1. Na4AgF5 (space group Immm, no. 71), vacant F site, Wyckoff position 4j (0.5, 0, 0.11): r²SCAN with HSE06 band edges (remark: further charges may be stable) donor level (+/0) above E_v 2.23 eV, donor level (+/0) below E_c 1.45 eV, acceptor level (0/-) above E_v 2.70 eV, acceptor level (0/-) below E_c 0.98 eV
2. In8Sn2O15 (space group C2/c, no. 15): r2SCAN mass per unit volume 7.14 g/cc, formation energy with respect to competing phases 87 meV atom⁻¹, cohesion energy 4.46 eV/atom, DOS at the Fermi level 0.07 per eV per atom
3. IrTlPbH6 (space group P3m1): r2SCAN average volume per atom 13.3 Å³/atom
4. LaCmO2Cl2 (space group P4mm): r2SCAN d_NN(Cm–O) 2.34 angstrom, NN La–O separation 2.38 angstrom, d_NN(Cm–Cl) 3.12 angstrom, NN La–Cl separation 3.15 angstrom
5. Ag2HgAuI6 (space group P1, no. 1): r²SCAN+rVV10 net spin moment 0.00 μB per atom
6. Na2FeF6 (space group I4/mmm, no. 139): r²SCAN+U depth of the other spin channel's band edge below the valence band maximum 1.43 eV, E_CBM(opposite spin) − E_CBM 1.94 eV
7. La2CuGe3 (space group Fmmm): r2SCAN elastic modulus c44 60.2 GPa, elastic modulus c55 63.5 GPa, elastic modulus c66 59.6 GPa
8. TiTaTe4 (space group C2/m, no. 12): r²SCAN+rVV10 (remark: metallic, and in good metals electrons carry most of the heat) bulk/shear modulus ratio 1.42, v_l 2.91 km/s, transverse wave speed c_T 1.75 km/s, Debye velocity 1.94 km/s, T_Debye 192 K, theoretical minimum κ_L 0.39 W m⁻¹ K⁻¹